C₄MgN₈Zn₃ in R3̄m, rhombohedral was studied in HSE06, where its unit-cell volume (hexagonal axes) equals 518.4 Å³, its number of formula units Z equals 3 and its volume per atom equals 10.80 Å³.
BiCd₂Cl in R3̄m, rhombohedral was studied in PET-OMat-S (machine-learned potential), where its unit-cell volume (hexagonal axes, 12 atoms) equals 353.1 Å³ and its volume per atom equals 29.42 Å³.
Within optB86b-vdW, Al₃Ti₂W in R3̄m, rhombohedral is found to have a unit-cell volume (hexagonal axes, 18 atoms) of 291.3 Å³.
CdHgTe₄Zn₂ in I4̄, tetragonal was studied in Stillinger-Weber (force field), where its unit-cell volume equals 495.9 Å³ and its number of atoms in the cell equals 16.
Within HISS, aluminium selenide (Al₂Se₃) in I4₁md, tetragonal is found to have a unit-cell volume of 553.7 Å³, a number of atoms in the cell of 20 and a volume per atom of 27.68 Å³.
In₂O₄SnZn in P3̄m1, trigonal was studied in PBEsol, where its unit-cell volume equals 127.0 Å³ and its number of atoms in the cell equals 8.
BiI₂LiSe in P3c1, trigonal was studied in r²SCAN+D4, where its unit-cell volume (70 atoms) equals 2437 Å³.
Within HSE06, lead pyrotantalate (Pb₂Ta₂O₇) in Ima2, orthorhombic is found to have a unit-cell volume of 627.0 Å³ and a number of atoms in the cell of 44.
O₅RbSr₂Ta in Immm, orthorhombic was studied in PET-OMat-S (machine-learned potential), where its unit-cell volume equals 297.4 Å³, its number of atoms in the cell equals 18 and its volume per atom equals 16.52 Å³.
Within r²SCAN+U, BiCrF₅ in C2/c, monoclinic is found to have a unit-cell volume (Z = 4) of 461.4 Å³.
CdMgSSe in R3m, rhombohedral was studied in r2SCAN, where its unit-cell volume (hexagonal axes) equals 617.4 Å³ and its number of atoms in the cell equals 24.
Within r2SCAN, CuGe₃La₄ in Pmm2, orthorhombic is found to have a unit-cell volume of 214.9 Å³ and a number of atoms in the cell of 8.
RuFe in Pm-3m was studied in SevenNet-0 (machine-learned potential), where its unit-cell volume equals 26.19 Å³ and its number of formula units Z equals 1.
Within PBE+U, Cr₉Na₂O₁₉ in C2/m, monoclinic is found to have a unit-cell volume (Z = 2) of 679.2 Å³.
Within WC, NiTe₄Y₅ in I4/m, tetragonal is found to have a unit-cell volume (20 atoms) of 538.8 Å³.
Within r²SCAN+rVV10, BaCs₂PaSe₄ in P2/m, monoclinic is found to have a unit-cell volume of 294.5 Å³ and a number of atoms in the cell of 8.
Within r2SCAN, Co₂Nb₂Y in I4/mmm, tetragonal is found to have a unit-cell volume (10 atoms) of 177.8 Å³.
Cs₃Hf₂O₆Rb in Ama2, orthorhombic was studied in r2SCAN, where its unit-cell volume (48 atoms) equals 1008 Å³.
orthorhombic perovskite ytterbium chromite was studied in r²SCAN+U, where its unit-cell volume equals 214.2 Å³, its number of formula units Z equals 4 and its volume per atom equals 10.71 Å³.
O₃RaSn in P6₃/mmc, hexagonal was studied in r²SCAN+rVV10, where its unit-cell volume (30 atoms) equals 451.2 Å³.
Sr2CuP2O8 in C2/m was studied in SevenNet-l3i5 (machine-learned potential) (remark: not the ground state), where its unit-cell volume (Z = 2) equals 383.5 Å³.
Within MACE-MPA-0 (machine-learned potential), GaZn₂Zr in P4/mmm, tetragonal is found to have a unit-cell volume of 67.35 Å³ and a number of atoms in the cell of 4.
Mn₃TiV₂ in P4/mmm, tetragonal was studied in r2SCAN (remark: doubtful), where its unit-cell volume (Z = 1) equals 79.53 Å³ and its volume per atom equals 13.25 Å³.
Within PBE+D3, L21 Ni₂SnZr is found to have a unit-cell volume of 243.2 Å³ and a number of formula units Z of 4.